Calculated properties

1. TaReS2Se2 (P3m1): LDA net magnetic moment 0.00 μB per formula unit
2. MnCoB (Fmmm): LDA total magnetic moment per formula unit 1.98 μB
3. Mg3TiO4 (Pm-3m): r2SCAN net moment 0.00 μB/formula unit
4. Ni9AlSi2 (P4/mmm): r2SCAN total spin moment per formula unit 1.42 μB